{"formula": "monoclinic ZrAu4Ag", "sg": "C2/m", "xc": "GGA-PBEsol", "avg. NN distance at the Zr site (10 neighbors) [Å]": 2.877}